formula	space group	functional	result
4H-silver	No. 194	r2SCAN meta-GGA	unit-cell volume 69.24 Å³; number of atoms in the cell 4
ZrTiSi2	Pmc21	DFT (PBEsol)	unit-cell volume (8 atoms) 128.0 Å³
LiSb3O4I2	Amm2	DFT (PBEsol)	unit cell volume 377.2 Å³; number of atoms in the cell 20
Ga6AlN7	No. 12	SevenNet-l3i5 (machine-learned potential)	cell volume V 268.0 Å³; number of atoms in the cell 28
In2Ga3O6(AsO4)	No. 147	r²SCAN+rVV10	unit cell volume 366.4 Å³; number of atoms in the cell 32
ilmenite sodium bismuthate	-	optB88-vdW	unit-cell volume (hexagonal axes, 30 atoms) 440.1 Å³
Rb3BiBr6	Pnma	r²SCAN+rVV10	volume of the conventional unit cell (Z = 8) 2953 Å³
LuWO4	No. 65	DFT-LDA	unit cell volume (Z = 2) 146.8 Å³
GeScSb3Te7	No. 156	DFT-LDA	conventional cell volume 356.9 Å³; number of atoms in the cell 12
lonsdaleite-type tin	-	vdW-DF2	volume of the unit cell 161.9 Å³; number of atoms in the cell 4
HfTa2C3	P-3m1	DFT (PBE)	unit cell volume (Z = 1) 68.67 Å³
PdPtAgGa	I4/mmm	HSE06 hybrid DFT	unit cell volume 246.3 Å³; number of atoms in the cell 16; volume per atom 15.39 Å³
BaZnCdGa2	No. 5	r2SCAN meta-GGA	volume of the conventional unit cell (10 atoms) 235.4 Å³
Ti5Te4	No. 87	r2SCAN meta-GGA	unit cell volume 390.4 Å³; number of formula units Z 2
Pb3HgSTe3	No. 156	DFT (PBEsol)	cell volume (Z = 1) 295.4 Å³; volume per atom 36.92 Å³
Cs2AlH5	No. 123	HSE06 hybrid DFT	unit-cell volume 158.7 Å³; number of atoms in the cell 8
hcp cobalt	-	SevenNet-l3i5 (machine-learned potential)	unit cell volume 21.62 Å³; number of atoms in the cell 2
MgZrIrAl	No. 216	MACE-MPA-0 (machine-learned potential)	conventional cell volume 270.6 Å³; number of formula units Z 4
Mg2Pd5Sb	Pbam	r2SCAN meta-GGA	unit cell volume 255.0 Å³; number of atoms in the cell 16; volume per atom 15.94 Å³
Tl4TeO5	No. 1	r²SCAN+rVV10	conventional cell volume 363.2 Å³; number of atoms in the cell 20
Sr2ZrTiO6	P4mm	r²SCAN+rVV10	unit cell volume (10 atoms) 130.8 Å³
Sc2SiS	No. 166	BEEF-vdW	volume of the unit cell (hexagonal axes) 231.5 Å³; number of atoms in the cell 12; volume per atom 19.29 Å³
SrCa2Au3	P4/mmm	r²SCAN+SOC	volume of the unit cell (6 atoms) 147.0 Å³
MgGeSi2O6	No. 146	DFT (PBE)	unit cell volume (hexagonal axes) 393.6 Å³; number of formula units Z 3